First-principles data

SrPt2InSn in P2_1/m, No. 11
functional: r2SCAN
energy above the convex hull: 31 meV/atom
cohesive energy E_c: 4.58 eV per atom
density of states at the Fermi level: 0.40 per eV per atom
γ_band: 4.75 mJ/(mol K²)
density: 10.1 g/cm3
DFT+SOC formation energy: -0.792 eV per atom